Calculated properties

Q: What does r²SCAN give for Na4DyPu3S8 [R-3m]?
A: The effective mass of electrons is 8.30 mₑ.

Q: What does r²SCAN give for intermetallic ScZr₂Pt₉ [P4/mmm]?
A: The lightness (L*) is 80, the CIELAB a* is 2, the CIE b* is -4 and the chroma (C*ab) is 5.